compound	space group	theory	result
cubic Li$_4$Br$_3$Cl	No. 221	PBEsol	cell volume 151.7 Å³; number of formula units Z 1; volume per atom 18.97 Å³
2H-WSe$_2$	-	vdW-DF-cx	cell volume (6 atoms) 121.2 Å³